DFT results

Q: What does PBE give for CuS (copper(II) sulfide) (P4/nmm)?
A: The volume of the unit cell (Z = 2) is 75.24 Å³.

Task: estimate the r2SCAN result for MnAu<sub>2</sub> (I4/mmm).
Answer: unit-cell volume (6 atoms) 100.4 Å³ and volume per atom 16.74 Å³